Calculated properties

With DFT-r2SCAN, we obtain for NbMnB3 (space group Cmcm) a hull distance of 3 meV atom⁻¹, a cohesive energy of the solid of 6.29 eV per atom, a D(E_F) of 0.27 per eV per atom, an unrenormalised electronic heat capacity coefficient of 3.20 mJ/(mol K²) and a mass density of 6.67 g/cc.

With PBEsol+DMFT, we obtain for Hf₂Ni₂Au (space group P4/mbm) (-3% (100) biaxial strain) a Sommerfeld constant of 5.635 mJ/(mol K²).

With DFT-r2SCAN, we obtain for ScMgSn (space group P4/nmm) a hull distance of 80 meV atom⁻¹, a cohesive energy of the solid of 3.45 eV per atom, a D(E_F) of 0.52 per eV per atom, an unrenormalised electronic heat capacity coefficient of 3.66 mJ/(mol K²), a mass density of 4.52 g/cc and a formation energy E_f calculated with spin–orbit coupling (SOC) of -0.452 eV per atom.

Calculations on Si₁₁Se₈₉ glass (at.%) with r2SCAN+rVV10 (remark: a learned potential made the glass) yield a phonon entropy S_ph (T = 300 K) of 5.00 k_B per atom and a zero-point vibrational energy of 29.2 meV atom⁻¹.

With r2SCAN, harmonic, at constant volume, we obtain for Sc₃ZnAl₇Ge (space group Pmmm) a harmonic heat capacity C_V at 298 K (r2SCAN) of 269 J/(mol K).

Calculations on Ca₂VN₃ (space group C2/c) with DFT-r2SCAN yield a vib. entropy (50 K) of 5.4 J/(mol K), a vib. entropy (100 K) of 25.2 J/(mol K), a vib. entropy (200 K) of 73.2 J/(mol K), a vib. entropy (298 K) of 114.0 J/(mol K), a vib. entropy (600 K) of 202.8 J/(mol K) and a vib. entropy (1000 K) of 275.4 J/(mol K).

Calculations on VNi4Pd (space group F-43m) with DFT-r2SCAN yield a hull distance of 75 meV atom⁻¹, a cohesive energy of the solid of 4.65 eV per atom, a D(E_F) of 0.57 per eV per atom, an unrenormalised electronic heat capacity coefficient of 8.10 mJ/(mol K²) and a mass density of 9.32 g/cc.

With DFT-r2SCAN, we obtain for Fe₃Rh₄Pt (space group Pmma) a hull distance of 88 meV atom⁻¹, a cohesive energy of the solid of 5.31 eV per atom, a D(E_F) of 0.76 per eV per atom, an unrenormalised electronic heat capacity coefficient of 14.24 mJ/(mol K²), a mass density of 11.86 g/cc and a formation energy E_f calculated with spin–orbit coupling (SOC) of -0.135 eV per atom.